DFT results

| crystal | space group | system | method | electronic density of states near the Fermi level (within about 0.2 eV) [states/eV per atom] | Fermi velocity averaged over the Fermi surface [10⁵ m/s] |
|---|---|---|---|---|---|
| IrCd2 | Fm-3m | - | HSE06 hybrid DFT | 0.307 | 7.954 |
| fluorite-type PtAl2 | Fm-3m | [111] axis strained uniaxially by +1% | WC | 0.393 | 9.975 |